La2Zr2O5S2 in I4/mmm, at 6 GPa by DFT-PBEsol -> lowest optical phonon at the zone centre (negative if imaginary) 52.07 cm⁻¹
VPtGa in P63/mmc by DFT-r2SCAN (remark: not the ground state; doubtful) -> lowest optical phonon at the zone centre (negative if imaginary) 75.28 cm⁻¹
Sc2MgGeO6 in P-3m1, ε_biax = +1.6% in the (0001) plane by DFT-PBEsol -> lowest optical phonon at the zone centre (negative if imaginary) 69.02 cm⁻¹
Pb3Zn2S2Te3 in Cm by DFT-PBEsol -> lowest optical phonon at the zone centre (negative if imaginary) 19.40 cm⁻¹
HgP2 in I4122 by PET-OMAD-S (machine-learned potential) -> lowest optical phonon at the zone centre (negative if imaginary) 37.29 cm⁻¹
MoMnTa8 in P-1, at a pressure of 5 GPa by MACE-MPA-0 (machine-learned potential) -> lowest optical phonon at the zone centre (negative if imaginary) 102.9 cm⁻¹
AlWO4 in Cmmm, uniaxially strained by -3% along [001] by PET-OMat-S (machine-learned potential) (remark: doubtful: it relaxed to a cell whose proportions differ from the given one's by over 8%) -> lowest optical phonon at the zone centre (negative if imaginary) 155.5 cm⁻¹
AlSc2F9 in P-3m1 by DFT-PBEsol -> lowest optical phonon at the zone centre (negative if imaginary) 68.27 cm⁻¹, mean electronic relative permittivity 2.158, long-wavelength refractive index (mean over directions) 1.469, birefringence (extraordinary less ordinary index) 0.001
SnMgCuAgTe4 in I-4 by DFT-PBEsol -> lowest optical phonon at the zone centre (negative if imaginary) 33.91 cm⁻¹
Zn2Si in Fm-3m by DFT (LDA) -> lowest optical phonon at the zone centre (negative if imaginary) 138.0 cm⁻¹
SrIr2P2 in P3221 by DFT-PBEsol -> lowest optical phonon at the zone centre (negative if imaginary) 95.71 cm⁻¹
ZrYF6 in Fm-3m, uniaxially strained by +0.5% along [110] by DFT-HSE06 -> lowest optical phonon at the zone centre (negative if imaginary) 40.81 cm⁻¹
AuMg2N in R3m by PET-OMAD-S (machine-learned potential) -> lowest optical phonon at the zone centre (negative if imaginary) 87.54 cm⁻¹
Heusler TiFe2Sn in Fm-3m, +1.8% shear strain between [001] and [110] by DFT-PBEsol -> lowest optical phonon at the zone centre (negative if imaginary) 233.3 cm⁻¹
Al3Pd2CuZr3 in P-62m by SevenNet-0 (machine-learned potential) (remark: doubtful: it relaxed to a cell whose proportions differ from the given one's by over 8%) -> lowest optical phonon at the zone centre (negative if imaginary) 69.78 cm⁻¹
CrPb2O4 in I4/mmm by DFT-r2SCAN -> lowest optical phonon at the zone centre (negative if imaginary) -59.29 cm⁻¹
weberite-type NbLa3O7 in Pnma by DFT-r2SCAN -> lowest optical phonon at the zone centre (negative if imaginary) 31.63 cm⁻¹, mean electronic relative permittivity 4.578, long-wavelength refractive index (mean over directions) 2.140
Hf3TiRh4Sb4 in P-43m by PET-OMat-S (machine-learned potential) -> lowest optical phonon at the zone centre (negative if imaginary) 96.35 cm⁻¹
K2RbNaOI2 in I4mm by DFT-r2SCAN -> lowest optical phonon at the zone centre (negative if imaginary) 22.00 cm⁻¹, mean electronic relative permittivity 2.864, long-wavelength refractive index (mean over directions) 1.692
Cu2SiO3 in Cmc21 by HSE06+D3(BJ) -> lowest optical phonon at the zone centre (negative if imaginary) 26.34 cm⁻¹
Mn2B in I4/mcm by DFT-HSE06 -> lowest optical phonon at the zone centre (negative if imaginary) -79.62 cm⁻¹
In2Sr3O5Se in P4/mmm, in the Ba3In2O5Se lattice by HSE12s -> lowest optical phonon at the zone centre (negative if imaginary) -95.17 cm⁻¹
Zr2In in I4/mmm by BLYP -> lowest optical phonon at the zone centre (negative if imaginary) 82.29 cm⁻¹
Ge3Si7 in R3m, ε_biax = -0.75% in the (0001) plane by Tersoff (force field) -> lowest optical phonon at the zone centre (negative if imaginary) 71.06 cm⁻¹
Hf3Te2Se in R32 by DFT-HSE06 -> lowest optical phonon at the zone centre (negative if imaginary) 95.37 cm⁻¹
CrMo2W in F-43m, ε_biax = -1.5% in the (001) plane by BEEF-vdW -> lowest optical phonon at the zone centre (negative if imaginary) 178.3 cm⁻¹
AlGa5N2P4 in P3m1, ε_biax = -1.6% in the (11-20) plane by PET-OMat-S+D3(BJ) (machine-learned potential) -> lowest optical phonon at the zone centre (negative if imaginary) 46.10 cm⁻¹
IrLa6O12 in R-3 by DFT-r2SCAN -> lowest optical phonon at the zone centre (negative if imaginary) 84.29 cm⁻¹
Cu2Al2Te3S in C2 by DFT-PBEsol -> lowest optical phonon at the zone centre (negative if imaginary) 60.87 cm⁻¹
Cu2WNbTa2 in Cmmm by DFT-HSE06 -> lowest optical phonon at the zone centre (negative if imaginary) 62.03 cm⁻¹
SrAu2Zn2 in P4/nmm by DFT-HSE06 -> lowest optical phonon at the zone centre (negative if imaginary) 20.72 cm⁻¹
CuAuBa2 in R3m, uniaxially strained by -1.2% along [1-100] by PET-OMAD-S (machine-learned potential) -> lowest optical phonon at the zone centre (negative if imaginary) 48.03 cm⁻¹